First-principles data

1. KRu2As2 (I4/mmm, No. 139): r²SCAN ρ 6.02 g cm⁻³, cohesive energy (E_coh) 4.32 eV/atom, electronic density of states at the Fermi level N(EF) 0.491 per eV per atom
2. Mg2Pd5CdPb2 (I4/m): r²SCAN ρ 10.47 g cm⁻³, formation energy ΔEcp relative to the most competing phases 42 meV per atom, cohesive energy (E_coh) 3.52 eV/atom, electronic density of states at the Fermi level N(EF) 0.39 per eV per atom
3. Zr2Nb3Mo (R-3m, No. 166): r²SCAN ρ 7.84 g cm⁻³, formation energy ΔEcp relative to the most competing phases 33 meV per atom, cohesive energy (E_coh) 6.07 eV/atom, electronic density of states at the Fermi level N(EF) 1.46 per eV per atom
4. Ti2CoCu3In2 (Pn-3m): r²SCAN ρ 8.10 g cm⁻³, formation energy ΔEcp relative to the most competing phases 27 meV per atom, cohesive energy (E_coh) 4.00 eV/atom, electronic density of states at the Fermi level N(EF) 0.49 per eV per atom